## tetragonal AlCuAg (space group No. 107)
PET-OMAD-S (machine-learned potential) results
energy of formation: -0.12 eV/atom

## C16H18N2O3S (space group P-1)
r2SCAN+rVV10 shifted to the HSE06 gap results
refractive index at long wavelengths: 1.77
electronic permittivity: 3.14
refractive index at 589 nm: 1.82
birefringence at long wavelengths: 0.313
birefringence at 589 nm: 0.369
Abbe number: 19

## monoclinic CuLiF4 (space group No. 14)
r2SCAN results
net moment: 0.00 μB/atom

## MgMnTaO6 (space group P42nm)
HSE06 results
computed band gap: 0.12 eV

## orthorhombic MgCaBaTe3 (space group No. 63)
r2SCAN + spin-orbit coupling results
undoped conductivity over relaxation time (900 K): 0.00016 ×10¹⁸ per Ω m s

## I-42m Cu2HgSiTe4(001)/P4mm BaTiO3(100)
r2SCAN+rVV10 results
work of separation: 0.595 J/m²
shortest distance across: 1.93 Å
interface dipole: 0.365 eV

## triclinic C24H22N4O8S2 (space group No. 2)
r2SCAN+rVV10 results
electrons per atom (filled shells, N 2p): 3.7
band centre from the valence band top (filled shells, N 2p): -4.66 eV
electrons per atom (filled shells, S 3p): 1.7
band centre from the valence band top (filled shells, S 3p): -6.88 eV

## K2NaP (space group P63/mmc)
r2SCAN+rVV10 results
distance to the next valence band: 0.00 eV

## orthorhombic Cu3Er2TlS5 (space group No. 63)
r2SCAN results
field gradient Vzz (Tl): 5.14 ×10²¹ V/m²
field gradient's asymmetry (Tl): 0.18

## rhombohedral PuIn2LiBr6 (space group No. 148)
r2SCAN+rVV10 shifted to the HSE06 gap results
refractive index at long wavelengths: 1.96
electronic permittivity: 3.84
refractive index at 589 nm: 2.01
birefringence at long wavelengths: 0.059
birefringence at 589 nm: 0.066
Abbe number: 25

## rhombohedral RhBiF6 (space group No. 148)
r2SCAN results
lowest optical phonon at the zone centre (negative if imaginary): 120.1 cm⁻¹
mean electronic relative permittivity: 3.334
long-wavelength refractive index (mean over directions): 1.826

## orthorhombic SnNi5Lu (space group No. 62)
r2SCAN results
states at Fermi level with spin-orbit coupling: 0.83 per eV per atom